With r2SCAN, we obtain for Cu3Ag (P-1) a plasma energy ħω_p of 8.35 eV, an rms Fermi velocity ⟨v_F²⟩^(1/2) of 11.1 ×10⁵ m/s, a ρ<sub>0λ</sub> product of 8.04 ×10⁻¹⁶ Ω m², a smallest intraband plasma frequency of 7.93 eV, a ħω_p (max) of 8.63 eV and a resistivity × MFP along the best axis of 7.64 ×10⁻¹⁶ Ω m².

Calculations on Mg<sub>2</sub>ZnAl<sub>9</sub> (#123) with r2SCAN yield a plasma energy ħω_p of 9.39 eV, an rms Fermi velocity ⟨v_F²⟩^(1/2) of 12.6 ×10⁵ m/s, a ρ<sub>0λ</sub> product of 7.31 ×10⁻¹⁶ Ω m², a smallest intraband plasma frequency of 8.91 eV, a ħω_p (max) of 9.63 eV and a resistivity × MFP along the best axis of 6.98 ×10⁻¹⁶ Ω m².

With r2SCAN, we obtain for LaAu<sub>11</sub>Ga (#12) a plasma energy ħω_p of 4.40 eV, an rms Fermi velocity ⟨v_F²⟩^(1/2) of 6.95 ×10⁵ m/s, a ρ<sub>0λ</sub> product of 18.9 ×10⁻¹⁶ Ω m², a smallest intraband plasma frequency of 3.79 eV, a ħω_p (max) of 4.88 eV and a resistivity × MFP along the best axis of 16.1 ×10⁻¹⁶ Ω m².

With r2SCAN, we obtain for Mg2Pd8As (Immm) a plasma energy ħω_p of 4.27 eV, an rms Fermi velocity ⟨v_F²⟩^(1/2) of 5.90 ×10⁵ m/s, a ρ<sub>0λ</sub> product of 16.6 ×10⁻¹⁶ Ω m², a smallest intraband plasma frequency of 3.96 eV, a ħω_p (max) of 4.65 eV and a resistivity × MFP along the best axis of 14.6 ×10⁻¹⁶ Ω m².

With r2SCAN, we obtain for CrRu<sub>5</sub> (#8) a plasma energy ħω_p of 4.27 eV, an rms Fermi velocity ⟨v_F²⟩^(1/2) of 3.45 ×10⁵ m/s, a ρ<sub>0λ</sub> product of 10.3 ×10⁻¹⁶ Ω m², a smallest intraband plasma frequency of 3.91 eV, a ħω_p (max) of 4.58 eV and a resistivity × MFP along the best axis of 9.16 ×10⁻¹⁶ Ω m².

Calculations on ScMnFeSi2 (I-4m2) with r2SCAN yield a plasma energy ħω_p of 3.56 eV, an rms Fermi velocity ⟨v_F²⟩^(1/2) of 4.14 ×10⁵ m/s, a ρ<sub>0λ</sub> product of 18.1 ×10⁻¹⁶ Ω m², a smallest intraband plasma frequency of 3.05 eV, a ħω_p (max) of 4.41 eV and a resistivity × MFP along the best axis of 13.9 ×10⁻¹⁶ Ω m².

Calculations on Mg<sub>7</sub>ZnIn<sub>12</sub> (#2) with r2SCAN yield a plasma energy ħω_p of 6.19 eV, an rms Fermi velocity ⟨v_F²⟩^(1/2) of 9.52 ×10⁵ m/s, a ρ<sub>0λ</sub> product of 13.0 ×10⁻¹⁶ Ω m², a smallest intraband plasma frequency of 6.02 eV, a ħω_p (max) of 6.48 eV and a resistivity × MFP along the best axis of 11.9 ×10⁻¹⁶ Ω m².

With r2SCAN, we obtain for Ni<sub>6</sub>SnSe<sub>2</sub> (#107) a plasma energy ħω_p of 2.34 eV, an rms Fermi velocity ⟨v_F²⟩^(1/2) of 2.43 ×10⁵ m/s, a ρ<sub>0λ</sub> product of 24.1 ×10⁻¹⁶ Ω m², a smallest intraband plasma frequency of 1.19 eV, a ħω_p (max) of 2.74 eV and a resistivity × MFP along the best axis of 17.8 ×10⁻¹⁶ Ω m².

With r2SCAN, we obtain for Pd3PtAg3 (R-3) a plasma energy ħω_p of 3.26 eV, an rms Fermi velocity ⟨v_F²⟩^(1/2) of 3.11 ×10⁵ m/s, a ρ<sub>0λ</sub> product of 17.7 ×10⁻¹⁶ Ω m², a smallest intraband plasma frequency of 3.02 eV, a ħω_p (max) of 3.68 eV and a resistivity × MFP along the best axis of 13.8 ×10⁻¹⁶ Ω m².

With r2SCAN, we obtain for Sc<sub>4</sub>Ni<sub>2</sub>Pt (#166) a plasma energy ħω_p of 3.50 eV, an rms Fermi velocity ⟨v_F²⟩^(1/2) of 3.60 ×10⁵ m/s, a ρ<sub>0λ</sub> product of 15.3 ×10⁻¹⁶ Ω m², a smallest intraband plasma frequency of 3.49 eV, a ħω_p (max) of 3.51 eV and a resistivity × MFP along the best axis of 15.2 ×10⁻¹⁶ Ω m².

With r2SCAN, we obtain for TiVIr2 (Cmcm) a plasma energy ħω_p of 2.84 eV, an rms Fermi velocity ⟨v_F²⟩^(1/2) of 2.86 ×10⁵ m/s, a ρ<sub>0λ</sub> product of 19.4 ×10⁻¹⁶ Ω m², a smallest intraband plasma frequency of 2.66 eV, a ħω_p (max) of 3.04 eV and a resistivity × MFP along the best axis of 17.3 ×10⁻¹⁶ Ω m².

Calculations on Ca<sub>4</sub>ZnAl (#123) with r2SCAN yield a plasma energy ħω_p of 4.03 eV, an rms Fermi velocity ⟨v_F²⟩^(1/2) of 5.04 ×10⁵ m/s, a ρ<sub>0λ</sub> product of 17.0 ×10⁻¹⁶ Ω m², a smallest intraband plasma frequency of 3.99 eV, a ħω_p (max) of 4.05 eV and a resistivity × MFP along the best axis of 16.8 ×10⁻¹⁶ Ω m².

With r2SCAN, we obtain for ThPu<sub>2</sub>N<sub>4</sub> (#63) a plasma energy ħω_p of 0.60 eV, an rms Fermi velocity ⟨v_F²⟩^(1/2) of 1.43 ×10⁵ m/s, a ρ<sub>0λ</sub> product of 226 ×10⁻¹⁶ Ω m², a smallest intraband plasma frequency of 0.41 eV, a ħω_p (max) of 0.74 eV and a resistivity × MFP along the best axis of 163 ×10⁻¹⁶ Ω m².

With r2SCAN, we obtain for ZnGaSn2 (P4/mmm) a plasma energy ħω_p of 10.35 eV, an rms Fermi velocity ⟨v_F²⟩^(1/2) of 14.7 ×10⁵ m/s, a ρ<sub>0λ</sub> product of 7.07 ×10⁻¹⁶ Ω m², a smallest intraband plasma frequency of 10.00 eV, a ħω_p (max) of 10.52 eV and a resistivity × MFP along the best axis of 6.84 ×10⁻¹⁶ Ω m².

With r2SCAN, we obtain for MgAu<sub>6</sub>Sn (#123) a plasma energy ħω_p of 6.64 eV, an rms Fermi velocity ⟨v_F²⟩^(1/2) of 9.81 ×10⁵ m/s, a ρ<sub>0λ</sub> product of 11.4 ×10⁻¹⁶ Ω m², a smallest intraband plasma frequency of 6.35 eV, a ħω_p (max) of 6.77 eV and a resistivity × MFP along the best axis of 10.9 ×10⁻¹⁶ Ω m².

With r2SCAN, we obtain for Sr<sub>12</sub>Cu<sub>6</sub>In (#204) a plasma energy ħω_p of 1.90 eV, an rms Fermi velocity ⟨v_F²⟩^(1/2) of 2.56 ×10⁵ m/s and a ρ<sub>0λ</sub> product of 37.1 ×10⁻¹⁶ Ω m².

Calculations on Y7Pd2S2 (Imm2) with r2SCAN yield a plasma energy ħω_p of 1.91 eV, an rms Fermi velocity ⟨v_F²⟩^(1/2) of 2.17 ×10⁵ m/s, a ρ<sub>0λ</sub> product of 31.4 ×10⁻¹⁶ Ω m², a smallest intraband plasma frequency of 1.04 eV, a ħω_p (max) of 2.81 eV and a resistivity × MFP along the best axis of 15.6 ×10⁻¹⁶ Ω m².

Calculations on Nb2V4Mo3 (C2/m) with r2SCAN yield a plasma energy ħω_p of 5.15 eV, an rms Fermi velocity ⟨v_F²⟩^(1/2) of 3.93 ×10⁵ m/s, a ρ<sub>0λ</sub> product of 8.26 ×10⁻¹⁶ Ω m², a smallest intraband plasma frequency of 4.98 eV, a ħω_p (max) of 5.30 eV and a resistivity × MFP along the best axis of 8.00 ×10⁻¹⁶ Ω m².

Calculations on YScAl<sub>2</sub> (#225) with r2SCAN yield a plasma energy ħω_p of 3.21 eV, an rms Fermi velocity ⟨v_F²⟩^(1/2) of 5.07 ×10⁵ m/s and a ρ<sub>0λ</sub> product of 26.8 ×10⁻¹⁶ Ω m².

With r2SCAN, we obtain for Zr<sub>5</sub>Ti (#189) a plasma energy ħω_p of 2.63 eV, an rms Fermi velocity ⟨v_F²⟩^(1/2) of 3.25 ×10⁵ m/s, a ρ<sub>0λ</sub> product of 24.9 ×10⁻¹⁶ Ω m², a smallest intraband plasma frequency of 2.41 eV, a ħω_p (max) of 3.03 eV and a resistivity × MFP along the best axis of 18.2 ×10⁻¹⁶ Ω m².

With r2SCAN, we obtain for Zr<sub>2</sub>IrAl (#11) a plasma energy ħω_p of 2.91 eV, an rms Fermi velocity ⟨v_F²⟩^(1/2) of 2.89 ×10⁵ m/s, a ρ<sub>0λ</sub> product of 18.4 ×10⁻¹⁶ Ω m², a smallest intraband plasma frequency of 2.44 eV, a ħω_p (max) of 3.37 eV and a resistivity × MFP along the best axis of 14.2 ×10⁻¹⁶ Ω m².

With r2SCAN, we obtain for Y2RhIn8 (P4/mmm) a plasma energy ħω_p of 4.80 eV, an rms Fermi velocity ⟨v_F²⟩^(1/2) of 7.71 ×10⁵ m/s, a ρ<sub>0λ</sub> product of 17.3 ×10⁻¹⁶ Ω m², a smallest intraband plasma frequency of 3.57 eV, a ħω_p (max) of 5.31 eV and a resistivity × MFP along the best axis of 14.4 ×10⁻¹⁶ Ω m².

Calculations on Nb3Co6Si2 (Im-3m) with r2SCAN yield a plasma energy ħω_p of 2.94 eV, an rms Fermi velocity ⟨v_F²⟩^(1/2) of 2.26 ×10⁵ m/s, a ρ<sub>0λ</sub> product of 14.8 ×10⁻¹⁶ Ω m² and a current spin polarization of 50 %.

With r2SCAN, we obtain for La<sub>2</sub>Ni<sub>2</sub>Ge (#15) a plasma energy ħω_p of 1.69 eV, an rms Fermi velocity ⟨v_F²⟩^(1/2) of 2.43 ×10⁵ m/s, a ρ<sub>0λ</sub> product of 45.7 ×10⁻¹⁶ Ω m², a smallest intraband plasma frequency of 1.33 eV, a ħω_p (max) of 2.10 eV and a resistivity × MFP along the best axis of 30.9 ×10⁻¹⁶ Ω m².